DFT results

PtCuAl4 (P4/mmm); anisotropic Eliashberg theory in PBEsol; superconducting critical temperature T_c (anisotropic Migdal–Eliashberg): 0.0 K